First-principles data

Ca4Ti4GeSi3O20 (space group P1)
functional: r2SCAN meta-GGA
remark: signs depend on the cell's orientation
piezoelectric stress coefficient (e21): 0.03 C/m²
piezoelectric stress coefficient (e22): -2.04 C/m²
piezoelectric stress coefficient (e23): -0.54 C/m²
piezoelectric stress coefficient (e24): -0.05 C/m²
piezoelectric stress coefficient (e25): -0.02 C/m²
piezoelectric stress coefficient (e26): 1.24 C/m²

orthorhombic Nb2C(100)/tetragonal NbP(101) junction
functional: r2SCAN+rVV10
work of separation: 3.59 J/m²
shortest distance across: 2.33 Å
contact potential: -1.95 eV

tetragonal samarium orthovanadate (space group I4_1/amd)
functional: r2SCAN meta-GGA
highest polar longitudinal frequency: 960 cm-1

Si5O(AsO4)6 (space group P-31c)
functional: r2SCAN meta-GGA
volume: 13 Å³/atom

Bi3InSe6 (space group Cmc2_1)
functional: r2SCAN+rVV10
formation energy: -0.4 eV/atom

Ti5Ir4In (space group P4/mmm)
functional: r2SCAN meta-GGA
electrons per atom (filled shells, In 5p): 2.5
band centre from the Fermi level (filled shells, In 5p): -3.23 eV

bcc Li(100)/tetragonal TaMoN(001) junction
functional: r2SCAN+rVV10
work of separation: 1.57 J/m²
shortest distance across: 1.92 Å
contact potential: 0.390 eV

α-B6O(10-11) with a cubic Si(100) overlayer
functional: r2SCAN+rVV10 with HSE06 band edges
valence offset (film less substrate): 0.574 eV
conduction offset (film less substrate): -1.11 eV

Ba2AlSbSe5 (space group Cmc2_1), vacant Se site, 4a site at (0, 0.29, 0.01)
functional: DD-RSH-CAM
remark: further charges may be stable
transition level above valence band (+2/0): 1.42 eV
transition level below conduction band (+2/0): 0.74 eV

a-Al0.64Si0.36OxNy (N/(N+O) = 0.09)
functional: HSE06 hybrid DFT
remark: a learned potential made the glass
calculated gap with tail states: 4.880 eV

MgCrIr2 (space group P4/mmm)
functional: r2SCAN meta-GGA
absorption of a small sphere in water (400 to 700 nm): 10 μm²/μm³
absorption of a small sphere in water (700 to 1350 nm): 3.1 μm²/μm³

ZrFeCoSi2 (space group I-4m2)
functional: r2SCAN meta-GGA
shear modulus: 119 GPa
Young's modulus: 297 GPa
Poisson ratio: 0.25
density: 6.49 g/cm³
hydrostatic bulk modulus: 198 GPa
universal anisotropy index: 0.06

Y2NiAs (space group Amm2)
functional: r2SCAN meta-GGA
interband ε2 (0.5 eV): 17
interband ε2 (0.75 eV): 17
interband ε2 (1 eV): 18
interband ε2 (1.25 eV): 13
interband ε2 (1.5 eV): 21
interband ε2 (2 eV): 15

ScAlCO (space group P63mc)
functional: PBEsol, with HSE06's band energies
acoustic phonons' share of the holes' resistance, to the nearest 5%: 10 %
momentum relaxation time of holes: 28 fs
hole mobility along c, where the crystal is tetragonal, trigonal or hexagonal: 17 cm²/(V s)
hole mobility from full matrix elements, along the best axis: 77 cm²/(V s)
size of the Seebeck coefficient with 10¹⁸ holes per cm³, by that model: 510 μV/K
holes' density-of-states mass on HSE06's bands: 1.76 mₑ

Ag2In (space group Cmcm)
functional: HSEsol
volume: 18 Å³/atom

NbAgRu (space group P6_3/mmc), constrained to the NbCuAg lattice
functional: DFT (PBEsol)
density of states within about 0.2 eV of the Fermi level: 1.155 states/eV per atom

indium(III) antimonide (space group Pmna)
functional: HSE06 hybrid DFT
density of states within about 0.4 eV of the Fermi level: 0.443 states/eV per atom

WMo2O8 (space group P-3m1)
functional: r2SCAN meta-GGA
volume: 16 Å³/atom

YAgMgTe3 (space group P21/m), electrons
functional: HSE06 + spin-orbit coupling
highest power factor over relaxation time (300 K): 4.3 ×10¹⁰ W/(m K² s)
highest power factor over relaxation time (600 K): 10 ×10¹⁰ W/(m K² s)
highest power factor over relaxation time (900 K): 16 ×10¹⁰ W/(m K² s)

Sc4Ir7Ga6 (space group Im-3m)
functional: r2SCAN meta-GGA
reflectance (450 nm): 60 %
reflectance (550 nm): 48 %
reflectance (633 nm): 40 %
reflectance (650 nm): 39 %

CsNa2SbSeS3 (space group Cm)
functional: evGW@r2SCAN
calculated smallest direct gap: 4.809 eV

AgCdGaTe3 (space group Cm)
functional: HSE06 + spin-orbit coupling
undoped conductivity over relaxation time (300 K): 5.1e-06 ×10¹⁸ per Ω m s
undoped conductivity over relaxation time (600 K): 0.0063 ×10¹⁸ per Ω m s
undoped conductivity over relaxation time (900 K): 0.090 ×10¹⁸ per Ω m s

lithium niobate-type magnesium metatitanate, +1% strain applied along the [11-20] axis
functional: LDA+U
calculated smallest direct gap: 4.030 eV
lab value: unstrained MgTiO3 (R-3): band gap 3.7 eV (298 K)

PbZnSeTe (space group P3m1), nanosheet, 3 monolayers
functional: HSEsol
calculated smallest direct gap: 1.003 eV

C8H10CuN4O6 (space group P-1)
functional: r2SCAN+rVV10
electrons per atom (filled shells, Cu 3d): 9.2
band centre from the valence band top (filled shells, Cu 3d): -2.15 eV
electrons per atom (filled shells, C 2p): 2.4
band centre from the valence band top (filled shells, C 2p): -5.94 eV
electrons per atom (filled shells, O 2p): 4.8
band centre from the valence band top (filled shells, O 2p): -4.22 eV

Sn3As4 (space group P-43m)
functional: r2SCAN+rVV10
bulk modulus: 45 GPa

Tl2SrNpS4 (space group P2/m)
functional: r2SCAN+rVV10
electron effective mass: 3.70 m_e

Cd3Hg2S5 (space group R3m), -3% strain applied along the [0001] axis
functional: Stillinger-Weber (force field)
volume: 25 Å³/atom

Bi7Sb3 (space group R3m)
functional: r2SCAN+rVV10
bulk modulus: 36 GPa

Y6GaTe3Se2 (space group C2/m)
functional: r2SCAN+rVV10
nearest neighbours (Y–Ga): 2.82 Å
nearest neighbours (Y–Se): 2.91 Å
nearest neighbours (Y–Te): 3.09 Å

Mn2SiO4 (space group Pnma)
functional: AM05
calculated band gap: 1.3 eV

CoPdGa3 (space group P3m1), double counting: fixed, bands: pbesol, kelvin: 600
functional: PBEsol+DMFT at 600 K with a fixed double counting, paramagnetic
paramagnet's gap by DMFT: 0.0 eV
mass enhancement by DMFT: 1.28
electronic heat capacity coefficient γ by DMFT, per formula unit: 7.4 mJ/(mol K²)
paramagnet's largest lasting local moment along one axis by DMFT: 0.20 μB
largest instantaneous local moment along one axis by DMFT: 1.38 μB